Simulation summary

Task: estimate the SevenNet-0 (machine-learned potential) result for monoclinic Hf1 O8 Si3 [P2].
Answer: volume of the conventional unit cell (Z = 1) 107.3 Å³

Task: estimate the r2SCAN result for AgRhGeS4 [Imma].
Answer: cell volume V (Z = 4) 525.8 Å³ and volume per atom 18.78 Å³

Task: estimate the r2SCAN result for o-Mo9Se11.
Answer: unit cell volume (80 atoms) 1785 Å³

Task: estimate the r2SCAN result for SrAl2As2 [P63/mmc].
Answer: unit cell volume 247.8 Å³ and number of formula units Z 2

Task: estimate the r2SCAN result for monoclinic Mo3 Si4 Y2 [P2_1/c].
Answer: cell volume V (Z = 2) 301.9 Å³

Q: What does PBEsol give for Ir3Pt [Pm-3m]?
A: The unit-cell volume (Z = 1) is 57.08 Å³.

Task: estimate the r2SCAN result for ThPSe [P4/nmm].
Answer: cell volume (Z = 2) 140.7 Å³

Q: What does Stillinger-Weber (force field) give for trigonal Cd2 S1 Te1 [P3m1]?
A: The conventional cell volume is 116.5 Å³ and the number of formula units Z is 1.

Task: estimate the PET-OMat-S (machine-learned potential) result for orthorhombic N1 Ni2 Si2 Sr1 [Fmmm].
Answer: cell volume V 352.8 Å³ and number of formula units Z 4

Task: estimate the r2SCAN result for tetragonal Ge1 O4 Y2 [I4/mmm].
Answer: cell volume V 184.9 Å³ and number of atoms in the cell 14

Task: estimate the r2SCAN result for BaGa2O4 [Fd-3m].
Answer: unit cell volume (56 atoms) 754.8 Å³ and volume per atom 13.48 Å³

Q: What does PET-OMat-S (machine-learned potential) give for orthorhombic O3 Pb1 Ru1 [Imma]?
A: The unit cell volume is 252.1 Å³ and the number of formula units Z is 4.

Q: What does PET-OMat-S (machine-learned potential) give for BiSe [P63/mmc]?
A: The unit-cell volume is 112.5 Å³ and the number of atoms in the cell is 4.

Q: What does r2SCAN give for TaZr4TiN6 [P4mm]?
A: The unit cell volume is 137.2 Å³ and the number of formula units Z is 1.

Task: estimate the r2SCAN result for tetragonal Au1 Ba2 In1 O4 [P4/mmm].
Answer: unit cell volume (Z = 1) 147.6 Å³

Task: estimate the r2SCAN result for orthorhombic Cu2 Ge1 [Pnma].
Answer: unit cell volume 158.6 Å³ and number of formula units Z 4

Task: estimate the PET-OMat-S (machine-learned potential) result for trigonal Mo3 Nb4 Ni2 [P-3m1].
Answer: unit-cell volume 143.4 Å³, number of atoms in the cell 9 and volume per atom 15.93 Å³

Task: estimate the LDA result for rhombohedral Pb7 S4 Se3 [R3m].
Answer: unit cell volume (hexagonal axes, Z = 3) 1116 Å³

Task: estimate the PBE result for trigonal N3 Ti2 Zr1 [P-3m1].
Answer: unit cell volume (Z = 1) 62.62 Å³

Q: What does PBEsol give for AlYO3 [P3m1]?
A: The unit cell volume (5 atoms) is 59.08 Å³.

Q: What does r2SCAN give for AgGaSe2 [P-4m2]?
A: The unit-cell volume (4 atoms) is 99.32 Å³.

Task: estimate the r2SCAN result for trigonal F6 Na2 Ti1 [P-31m].
Answer: unit cell volume 115.5 Å³ and number of formula units Z 1

Task: estimate the PBEsol result for Ag5InF8 [I-4].
Answer: unit cell volume 366.0 Å³ and number of atoms in the cell 28

Q: What does BEEF-vdW give for Sc3Zr3Ni2 [Amm2]?
A: The conventional cell volume (Z = 2) is 323.5 Å³.

Task: estimate the PBEsol result for tetragonal Co2 Sc3 Zn1 [P4/mmm].
Answer: cell volume (6 atoms) 94.18 Å³

Q: What does optB88-vdW give for monoclinic ordered MoSe1.75Te0.25 [Cm]?
A: The conventional cell volume is 551.4 Å³ and the number of atoms in the cell is 24.

Q: What does EAM (force field) give for orthorhombic Fe1 Ni8 Pd6 Pt1 [Cmmm]?
A: The cell volume V (Z = 2) is 408.0 Å³.

Task: estimate the EAM (force field) result for trigonal Al3 Cu1 Ni1 [P3m1].
Answer: unit cell volume (5 atoms) 79.30 Å³

Q: What does r2SCAN give for tetragonal Ba2 Se2 Te1 [I4/mmm]?
A: The volume of the conventional unit cell (Z = 2) is 348.9 Å³.

Q: What does r2SCAN+rVV10 give for In2HfF6 [P-3m1]?
A: The volume of the conventional unit cell is 180.6 Å³ and the number of atoms in the cell is 9.

Task: estimate the r2SCAN+rVV10 result for rhombohedral Ac1 Te2 Tl1 [R-3m].
Answer: volume of the conventional unit cell (hexagonal axes, 12 atoms) 478.3 Å³

Q: What does LDA give for rhombohedral In1 O6 Sc2 Y1 [R3]?
A: The volume of the conventional unit cell (hexagonal axes, Z = 3) is 363.9 Å³ and the volume per atom is 12.13 Å³.